Crystal & Symmetry & Functional & Result \\
\hline
PtGaGe & F-43m, #216 & r2SCAN & shear modulus 24.0 GPa; Young's modulus 67.8 GPa; Poisson ratio 0.42; density 10.5 g/cm³; hydrostatic bulk modulus 133 GPa; universal anisotropy index 0.11 \\
Ba2PdBi3 & Pmm2 & r2SCAN+rVV10 & shear modulus 10.3 GPa; Young's modulus 28.5 GPa; Poisson ratio 0.38; density 7.94 g/cm³; hydrostatic bulk modulus 36.0 GPa; universal anisotropy index 6.6 \\
Mg2ZnO3 & P-3m1, #164 & r2SCAN+rVV10 & shear modulus 107 GPa; Young's modulus 269 GPa \\
RhGa2Ge & Cmcm, #63 & r2SCAN & shear modulus 37.4 GPa; Young's modulus 101 GPa; Poisson ratio 0.35; density 8.14 g/cm³; hydrostatic bulk modulus 106 GPa; universal anisotropy index 2.4 \\
Zr3O3N2 & Cmcm & r2SCAN & shear modulus 74 GPa; Young's modulus 196 GPa \\
Cr3Rh5 & Amm2, #38 & r2SCAN & shear modulus 111 GPa; Young's modulus 282 GPa; Poisson ratio 0.27; density 10.3 g/cm³; hydrostatic bulk modulus 208 GPa; universal anisotropy index 0.29 \\
Ca2Zr7O16 & R-3 & r2SCAN & shear modulus 92 GPa; Young's modulus 237 GPa \\
triple perovskite NaBa3Ir2O9 & P63/mmc, #194 & r2SCAN & shear modulus 33.2 GPa; Young's modulus 88.8 GPa; Poisson ratio 0.34; density 7.37 g/cm³; hydrostatic bulk modulus 90.9 GPa; universal anisotropy index 1.1 \\
TiNbSbO6 & Cc & r2SCAN & shear modulus 62 GPa; Young's modulus 157 GPa \\
Dy2CdGe2 & P4/mbm, #127 & r2SCAN & shear modulus 53.0 GPa; Young's modulus 131 GPa; Poisson ratio 0.24; density 8.75 g/cm³; hydrostatic bulk modulus 82.2 GPa; universal anisotropy index 0.74 \\
Ag2InSiTe4 & Fmm2, #42 & r2SCAN+rVV10 & shear modulus 12.2 GPa; Young's modulus 33.2 GPa; Poisson ratio 0.36; density 5.73 g/cm³; hydrostatic bulk modulus 37.3 GPa; universal anisotropy index 1.8 \\
α-Sr2Cu(BO3)2 & - & r2SCAN & shear modulus 33.2 GPa; Young's modulus 88.3 GPa; Poisson ratio 0.33; density 4.36 g/cm³; hydrostatic bulk modulus 77.2 GPa; universal anisotropy index 1.5 \\
Nb3CrGaN & P213 & r2SCAN & shear modulus 115 GPa; Young's modulus 290 GPa \\
SrGa2As2 & P21/c & r2SCAN+rVV10 & shear modulus 29 GPa; Young's modulus 73 GPa \\
Cu2HfGa & P63/mmc, #194 & PBEsol & shear modulus 68 GPa; Young's modulus 177 GPa \\
Sc2BO & Cmcm, #63 & r2SCAN & shear modulus 115 GPa; Young's modulus 277 GPa \\
AuSn3Se2 & I4/mmm, #139 & r2SCAN+rVV10 & shear modulus 26 GPa; Young's modulus 68 GPa \\
La2Rh4IrB4 & Fmmm, #69 & r2SCAN & shear modulus 94.5 GPa; Young's modulus 244 GPa; Poisson ratio 0.29; density 9.78 g/cm³; hydrostatic bulk modulus 196 GPa; universal anisotropy index 0.13 \\
magnesiochromite (magnesium chromite) & - & r2SCAN & shear modulus 75 GPa; Young's modulus 198 GPa \\
Zn2InCr3S8 & R-3m, #166 & r2SCAN & shear modulus 43.3 GPa; Young's modulus 112 GPa; Poisson ratio 0.29; density 4.16 g/cm³; hydrostatic bulk modulus 89.4 GPa; universal anisotropy index 0.31 \\
CsRb2PdF5 & P4/mbm, #127 & r2SCAN & shear modulus 13.6 GPa; Young's modulus 35.3 GPa; Poisson ratio 0.29; density 4.60 g/cm³; hydrostatic bulk modulus 28.4 GPa; universal anisotropy index 0.07 \\
Ba5Bi2O10 & Cc, #9 & r2SCAN & shear modulus 27.5 GPa; Young's modulus 71.3 GPa; Poisson ratio 0.30; density 6.69 g/cm³; hydrostatic bulk modulus 55.3 GPa; universal anisotropy index 0.58 \\
VRu5Ga4 & P4/mmm, #123 & r2SCAN & shear modulus 111 GPa; Young's modulus 288 GPa; Poisson ratio 0.30; density 10.3 g/cm³; hydrostatic bulk modulus 237 GPa; universal anisotropy index 0.06 \\
C13H6O4S5 & Cm, #8 & r2SCAN+rVV10 & shear modulus 5.8 GPa; Young's modulus 15.0 GPa; Poisson ratio 0.30; density 1.77 g/cm³; hydrostatic bulk modulus 11.7 GPa; universal anisotropy index 5.3 \\
AgScCr2O8 & I-4m2, #119 & r2SCAN & shear modulus 31.8 GPa; Young's modulus 87.1 GPa; Poisson ratio 0.37; density 4.32 g/cm³; hydrostatic bulk modulus 109 GPa; universal anisotropy index 2.0 \\
Sr2PtHfO6 & P21/c & r2SCAN & shear modulus 84.0 GPa; Young's modulus 218 GPa; Poisson ratio 0.30; density 8.27 g/cm³; hydrostatic bulk modulus 181 GPa; universal anisotropy index 0.41 \\
Zr4GaSnC2 & P-6m2, #187 & r2SCAN & shear modulus 94.5 GPa; Young's modulus 231 GPa; Poisson ratio 0.22; density 6.83 g/cm³; hydrostatic bulk modulus 138 GPa; universal anisotropy index 0.01 \\
Cu3AsTe4 & I-42m & PBEsol & shear modulus 20 GPa; Young's modulus 54 GPa \\
Ga8Al & P-1, #2 & r2SCAN & shear modulus 19.0 GPa; Young's modulus 51.6 GPa; Poisson ratio 0.36; density 5.96 g/cm³; hydrostatic bulk modulus 59.8 GPa; universal anisotropy index 2.1 \\
CrNi9Al2 & P4/mmm, #123 & r2SCAN & shear modulus 103 GPa; Young's modulus 263 GPa; Poisson ratio 0.28; density 8.03 g/cm³; hydrostatic bulk modulus 201 GPa; universal anisotropy index 0.95 \\
Ba5O3Se2 & Immm, #71 & r2SCAN+rVV10 & shear modulus 23 GPa; Young's modulus 60 GPa \\
Co2Pd & I4/mmm & r2SCAN & shear modulus 88.7 GPa; Young's modulus 230 GPa; Poisson ratio 0.30; density 10.1 g/cm³; hydrostatic bulk modulus 187 GPa; universal anisotropy index 1.0 \\